{"formula": "A15 IrV₃", "xc": "DFT (LDA)", "conventional cell volume (Z = 2) [Å³]": 103.8}
{"formula": "C₁₂H₁₄ClN₄O₇Re", "sg": "P-1", "xc": "r2SCAN+rVV10", "conventional cell volume [Å³]": 822.1, "number of atoms in the cell": 78}
{"formula": "VScB₃", "sg": "Cmcm", "xc": "DFT (r2SCAN)", "conventional cell volume (20 atoms) [Å³]": 191.2, "volume per atom [Å³]": 9.560}
{"formula": "Al₂GaB₃Sb₆", "sg": "P3m1", "xc": "DFT (r2SCAN)", "conventional cell volume (Z = 1) [Å³]": 281.6, "volume per atom [Å³]": 23.47}
{"formula": "CaCsIBr₂", "sg": "P4/mmm", "xc": "DFT (PBE)", "conventional cell volume [Å³]": 208.6, "number of formula units Z": 1}
{"formula": "AuSrI", "sg": "R-3m", "xc": "rev-vdW-DF2", "conventional cell volume (hexagonal axes) [Å³]": 637.0, "number of atoms in the cell": 18}
{"formula": "Gd₃B₂O₆F₃", "sg": "C2/c", "xc": "PBE+U", "conventional cell volume [Å³]": 667.5, "number of formula units Z": 4}
{"formula": "TaScN₂", "sg": "P6₃/mmc", "xc": "DFT (PBEsol)", "conventional cell volume [Å³]": 84.33, "number of atoms in the cell": 8}